First-principles data

Hf4S (space group P2/c) / r2SCAN / energy above hull 77 meV/atom / cohesive energy 6.31 eV/atom / states at Fermi level 0.52 per eV per atom / unenhanced Sommerfeld coefficient 6.10 mJ/(mol K²) / density 11.72 g/cm³ / formation energy with spin-orbit coupling -0.625 eV/atom
orthorhombic RuIr4Si5 (space group Cmmm), on the lattice of RuCo4Si5 / PBEsol+DMFT / electronic heat capacity coefficient γ 13.64 mJ/(mol K²)
rhombohedral Ba2Pt6ZnB (space group R-3m) / r2SCAN / energy above hull 70 meV/atom / cohesive energy 5.25 eV/atom / states at Fermi level 0.37 per eV per atom / unenhanced Sommerfeld coefficient 8.7 mJ/(mol K²) / density 12.97 g/cm³ / formation energy with spin-orbit coupling -0.630 eV/atom
monoclinic InWO2 (space group C2/m) / r2SCAN+U / vibrational entropy (50 K) 16.0 J/(mol K) / vibrational entropy (100 K) 40.4 J/(mol K) / vibrational entropy (200 K) 80.4 J/(mol K) / vibrational entropy (298 K) 111.6 J/(mol K) / vibrational entropy (600 K) 174.8 J/(mol K) / vibrational entropy (1000 K) 224.4 J/(mol K)
tetragonal VAu (space group P4/mmm) / PBEsol+DMFT / electronic heat capacity coefficient γ 19.440 mJ/(mol K²)
ScIrCoGe (space group F-43m), at 15 GPa / PBEsol+DMFT / electronic heat capacity coefficient γ 25.712 mJ/(mol K²)
Sr3B2N4 (space group Pm-3m) / r2SCAN / isochoric heat capacity (50 K) 45.0 J/(mol K) / isochoric heat capacity (100 K) 97.2 J/(mol K) / isochoric heat capacity (200 K) 144.9 J/(mol K) / isochoric heat capacity (298 K) 167.4 J/(mol K) / isochoric heat capacity (600 K) 198.0 J/(mol K) / isochoric heat capacity (1000 K) 212.4 J/(mol K)
monoclinic Mg4Pd3Au2 (space group C2/m) / r2SCAN / energy above hull 51 meV/atom / cohesive energy 3.49 eV/atom / states at Fermi level 0.27 per eV per atom / unenhanced Sommerfeld coefficient 5.76 mJ/(mol K²) / density 9.16 g/cm³ / formation energy with spin-orbit coupling -0.608 eV/atom
orthorhombic Y2RhAuIn4 (space group Amm2) / r2SCAN / energy above hull 33 meV/atom / cohesive energy 4.04 eV/atom / states at Fermi level 0.38 per eV per atom / unenhanced Sommerfeld coefficient 7.12 mJ/(mol K²) / density 8.75 g/cm³ / formation energy with spin-orbit coupling -0.712 eV/atom
cubic AuIn2 (space group Fm-3m) / r2SCAN, harmonic / vibrational entropy at 298 K by r2SCAN 141.3 J/(mol K) / highest phonon at Γ without the LO shift by r2SCAN 119 cm⁻¹ / most imaginary phonon (negative, or 0 if there is none) by r2SCAN 0 cm⁻¹ / lowest optical phonon at Γ (negative if imaginary) by r2SCAN 115 cm⁻¹ / mean phonon frequency by r2SCAN 95 cm⁻¹ / zero-point energy by r2SCAN 17.6 meV per atom
cubic Sc2OsRh (space group Fm-3m) / r2SCAN / energy above hull 22 meV/atom / cohesive energy 6.15 eV/atom / states at Fermi level 0.48 per eV per atom / unenhanced Sommerfeld coefficient 4.48 mJ/(mol K²) / density 9.67 g/cm³ / formation energy with spin-orbit coupling -0.728 eV/atom
hexagonal aluminum diboride (AlB2) (space group P6/mmm) / PBEsol / mean linear thermal expansion coefficient at 300 K 9.288 10⁻⁶/K / mean Grüneisen parameter at 300 K 1.632 / heat capacity at constant pressure at 300 K 48.78 J/(mol K) / entropy at 298.15 K 35.97 J/(mol K) [experimental value: heat capacity 43.64 J/(mol K) (298.15 K), standard entropy 34.73 J/(mol K) (298.15 K)]
B2 ScCu / PBEsol / mean linear thermal expansion coefficient at 300 K 13.47 10⁻⁶/K / mean Grüneisen parameter at 300 K 1.626 / heat capacity at constant pressure at 300 K 49.58 J/(mol K) / entropy at 298.15 K 73.96 J/(mol K)
tetragonal WNbO4 (space group I4_1md), on the lattice of WVO4 / PBEsol+DMFT / electronic heat capacity coefficient γ 4.644 mJ/(mol K²)
orthorhombic Zr3Ir2PdIn2Al (space group Amm2) / r2SCAN / energy above hull 0.0 meV/atom / cohesive energy 5.71 eV/atom / states at Fermi level 0.32 per eV per atom / unenhanced Sommerfeld coefficient 6.84 mJ/(mol K²) / density 10.17 g/cm³ / formation energy with spin-orbit coupling -0.844 eV/atom
tetragonal Ni2WSe4 (space group I-42m) / r2SCAN+rVV10 / vibrational entropy (50 K) 42.7 J/(mol K) / vibrational entropy (100 K) 102.2 J/(mol K) / vibrational entropy (200 K) 194.6 J/(mol K) / vibrational entropy (298 K) 257.6 J/(mol K) / vibrational entropy (600 K) 375.9 J/(mol K) / vibrational entropy (1000 K) 464.1 J/(mol K)